Simulation summary

Q: What does r²SCAN, from the optical spectrum give for intermetallic MgHgCd (Pnma, No. 62)?
A: The conduction-electron plasma energy is 7.41 eV.

Task: estimate the r²SCAN, from the optical spectrum result for Ca3Al4Si4 (calcium aluminum silicide) (Immm, No. 71).
Answer: conduction-electron plasma energy 4.53 eV

Q: What does r²SCAN, from the optical spectrum give for Pt3Ga4Ge2 (platinum gallium germanide) (I4/mmm, No. 139)?
A: The conduction-electron plasma energy is 6.40 eV.

Q: What does PBEsol, from the optical spectrum give for intermetallic Ba3PdGa5 (P-62m, No. 189) (wavelength: 633, thickness: 10)?
A: The conduction-electron plasma energy is 2.88 eV.

Task: estimate the r²SCAN, from the optical spectrum result for intermetallic Li2Pt3Al6 (Immm, No. 71).
Answer: conduction-electron plasma energy 6.82 eV

Task: estimate the r²SCAN, from the optical spectrum result for K4B3N3 (P321, No. 150).
Answer: conduction-electron plasma energy 3.35 eV

Task: estimate the r²SCAN, from the optical spectrum result for CaZr2Se4 (calcium zirconium selenide) (P2/m, No. 10).
Answer: conduction-electron plasma energy 3.66 eV

Task: estimate the r²SCAN, from the optical spectrum result for TlAg2S2 (thallium silver sulfide) (I4/mmm, No. 139).
Answer: conduction-electron plasma energy 2.70 eV